Calculated properties

When MgHg2 (space group I4/mmm) is calculated with PBE, the unit-cell volume is 136.6 Å³ and the number of atoms in the cell is 6. When YSc5In4 (space group P4/mmm) is calculated with r2SCAN, the unit-cell volume is 236.5 Å³ and the number of atoms in the cell is 10. We ran PBE on Hf2TaNbC4 (space group P4mm) and found that its unit-cell volume is 94.78 Å³ and its number of atoms in the cell is 8. When Al2Se3 (space group R-3) is calculated with r2SCAN, the unit-cell volume (hexagonal axes, Z = 6) is 627.8 Å³. We ran PBE on InAuCuSn (space group P3m1) and found that its unit-cell volume (4 atoms) is 84.84 Å³. When Ca2Pd3Sn (space group R-3m) is calculated with r2SCAN, the unit-cell volume (hexagonal axes, 18 atoms) is 364.9 Å³. When La2YNi2B2N3 (space group I4/mmm) is calculated with r2SCAN, the unit-cell volume (20 atoms) is 267.6 Å³. We ran PBEsol on NaLiZnO2 (space group C2/m) and found that its unit-cell volume (20 atoms) is 230.8 Å³. We ran PBEsol on Cd3Zn3S2Te4 (space group Pm) and found that its unit-cell volume (12 atoms) is 332.8 Å³. We ran PBEsol on LaAuGa2 (space group C2/m) and found that its unit-cell volume is 171.3 Å³ and its number of atoms in the cell is 8. We ran PET-MAD-S 1.6 (machine-learned potential) on Cu2HgGeSe3Te (space group Ama2) and found that its unit-cell volume is 788.6 Å³ and its number of atoms in the cell is 32. When Al4GaNP4 (space group Imm2) is calculated with PET-MAD-S 1.6 (machine-learned potential), the unit-cell volume is 364.9 Å³, the number of formula units Z is 2 and the volume per atom is 18.24 Å³. When BAl3N2As2 (space group Cmm2) is calculated with PET-OMat-S (machine-learned potential), the unit-cell volume is 225.1 Å³, the number of formula units Z is 2 and the volume per atom is 14.07 Å³. We ran r2SCAN on Cd2(BO3)(OH)·H2O (space group P1) and found that its unit-cell volume (11 atoms) is 117.2 Å³ and its volume per atom is 10.65 Å³. When AlCu11 (space group C2/m) is calculated with HSE06, the unit-cell volume is 291.7 Å³, the number of atoms in the cell is 24 and the volume per atom is 12.16 Å³. We ran PBEsol on Pd3Sn4 (space group C2/m) and found that its unit-cell volume is 290.7 Å³ and its number of atoms in the cell is 14.